We ran Stillinger-Weber (force field) on Cd3S2Se (Pmn21) and found that its cell volume is 309.1 Å³ and its number of formula units Z is 2. When PbHg2ZnTe4 (R3m) is calculated with DFT (PBEsol), the volume of the conventional unit cell (hexagonal axes) is 847.6 Å³ and the number of formula units Z is 3. When RaBaFe2O5 (Immm) is calculated with r2SCAN meta-GGA, the unit-cell volume is 266.8 Å³ and the number of formula units Z is 2. We ran PET-OMAD-S+D3(BJ) (machine-learned potential) on Cd5S2Se2Te (I-4m2) and found that its volume of the unit cell is 539.0 Å³ and its number of formula units Z is 2. We ran r2SCAN meta-GGA on Cs4TlCl5 (I4) and found that its volume of the unit cell is 821.1 Å³, its number of atoms in the cell is 20 and its volume per atom is 41.06 Å³. When CaZn5As4 (P-3m1) is calculated with BLYP, the cell volume (10 atoms) is 210.6 Å³. When La3Hg2Sn4 (C2/m) is calculated with HSE06 hybrid DFT, the cell volume is 526.6 Å³ and the number of formula units Z is 2. When K6NpO6 (R-3) is calculated with r2SCAN+U, the cell volume (hexagonal axes) is 731.6 Å³, the number of formula units Z is 3 and the volume per atom is 18.76 Å³. We ran r2SCAN+rVV10 on trinickel tetraselenide (Ni3Se4) (R-3m) and found that its unit cell volume (hexagonal axes) is 360.4 Å³, its number of formula units Z is 3 and its volume per atom is 17.16 Å³. We ran DFT (PBEsol) on HfPdNiGa (F-43m) and found that its conventional cell volume (16 atoms) is 236.3 Å³. When HfMoNb (P4/nmm) is calculated with DFT (PBEsol), the unit-cell volume is 107.4 Å³ and the number of formula units Z is 2. We ran r2SCAN+rVV10 on RbEuPS4 (P21/m) and found that its unit cell volume (Z = 2) is 361.8 Å³. When RbTaS3 (P63mc) is calculated with r2SCAN meta-GGA, the cell volume V is 268.5 Å³ and the number of atoms in the cell is 10. We ran DFT (PBE) on W2TeO9 (Cm) and found that its unit cell volume (48 atoms) is 728.3 Å³. When Ba2PdAu (P4/mmm) is calculated with r2SCAN meta-GGA, the volume of the conventional unit cell (Z = 1) is 120.8 Å³. We ran r2SCAN meta-GGA on Y3GaO (Cmcm) and found that its unit-cell volume (20 atoms) is 421.4 Å³.